r2SCAN meta-GGA predicts that Ti5Sn3O (P63/mcm, No. 193) has a net magnetic moment μ of 0.00 μB per atom.